First-principles data

* wurtz-stannite Cu₂CdSiS₄, temperature: 300, bands: hse06, carriers: holes, doping: 19: AMSET without the carriers' screening of phonons (r2SCAN's bands fitted to HSE06's, with spin-orbit coupling) S (AMSET, p = 10¹⁹ cm⁻³, T = 300 K) 310 uV/K